DFT results

Within DFT-PBEsol, NaMgSbO₄ (space group I-4) (at 20 GPa) is found to have a lowest optical phonon frequency at Γ (imaginary shown as negative) of 155.6 cm-1.
Cr and Hg on each other's sites in HgCrO4 (space group Cmcm) (charge: 0) was studied in DFT-r2SCAN (remark: ends as another defect, in which an exchanged atom lies far from the site that it was given), where its energy cost of swapping two nearby atoms equals 3.80 eV.
Gd3S2F4 (space group I4/mmm) (-3% uniaxial strain along [001]) was studied in HSEsol, where its cell volume per atom equals 16 Å3/atom.
Sc₅Ga₅Al₂ (space group C2/m) was studied in DFT-r2SCAN, where its ΔHf equals -0.6 eV atom⁻¹.
ZnGaAlS₄ (space group I-4) (at 1 GPa) was studied in DFT-PBEsol, where its total (electronic + ionic) dielectric constant equals 9.
CaYCuAl (space group F-43m) was studied in DFT-HSE06, where its lowest optical phonon frequency at Γ (imaginary shown as negative) equals 69.26 cm-1.
Ag₃(AsO₄)₂ (space group P2₁/c) was studied in DFT-r2SCAN, where its root-mean-square displacement of Ag along one axis at 298 K equals 0.117 Å, its root-mean-square displacement of As along one axis at 298 K equals 0.095 Å and its root-mean-square displacement of O along one axis at 298 K equals 0.121 Å.
Within r2SCAN+rVV10 with HSE06 band edges, a Ga substitutional on Ge (Ga_Ge) in orthorhombic germanium(II) selenide is found to have an emission FWHM at 300 K for electron capture in charge state 0 of 0.31 eV.
Within DFT-r2SCAN, TaCoGa₅ (space group P4/mmm) is found to have a mean Bader atomic volume of tantalum of 15.9 Å³, a mean Bader atomic volume of cobalt of 13.0 Å³ and a mean Bader atomic volume of gallium of 15.4 Å³.
Within DFT-r2SCAN, ErFe₄Al₈ (space group I4/mmm) (remark: 4f moments left out) is found to have a net magnetization of 0.5 μB per atom.
Within r2SCAN+rVV10, Sr₂CuSi (space group R3m) is found to have a cohesive energy Ec of 3.55 eV atom⁻¹ and a density of 3.53 g/cc.
AgNb3S6 (space group P63/mcm) was studied in DFT-r2SCAN, where its absorption cross section per unit volume of a small sphere in water from 400 to 700 nm equals 5.6 μm²/μm³ and its absorption cross section per unit volume of a small sphere in water from 700 to 1350 nm equals 3.3 μm²/μm³.
NpPO₄ (space group P2₁/c) was studied in r2SCAN+U, where its Np 6d orbital occupancy per atom equals 1.1, its mean energy of the filled neptunium 6d states measured from the valence band edge equals -5.95 eV, its Np 5f orbital occupancy per atom equals 4.2, its mean energy of the filled neptunium 5f states measured from the valence band edge equals -0.20 eV, its P 3p orbital occupancy per atom equals 1.0 and its mean energy of the filled phosphorus 3p states measured from the valence band edge equals -7.58 eV.
Within r2SCAN+rVV10 with HSE06 band edges, H at an interstitial site (Hᵢ) in anti-Ruddlesden-Popper Ca₄Sb₂O (in the growth that favours it most) is found to have a formation energy (EF = Eg/2) of 1.45 eV.
Within DFT-r2SCAN, Sc₄MgPdGa₂ (space group R-3m) is found to have a shear modulus of 43.8 GPa, a Young's modulus (Y) of 112 GPa, a Poisson ratio (ν) of 0.28, a density of 4.84 g/cc, a bulk modulus under hydrostatic loading of 83.0 GPa and a universal anisotropy index A^U of 0.52.
HoAuIn (space group P-62m) was studied in DFT-r2SCAN, where its reflectance at 450 nm equals 47 %, its reflectance at 550 nm equals 60 %, its reflectance at 633 nm equals 55 % and its reflectance at 650 nm equals 57 %.